Simulation summary

tetragonal bismuth oxychloride in P4/nmm was studied in r2SCAN+rVV10, where its C11 equals 144 GPa, its C12 equals 74.6 GPa, its C13 equals 37.3 GPa, its C33 equals 54.6 GPa, its C44 equals 28.3 GPa and its C66 equals 66.5 GPa.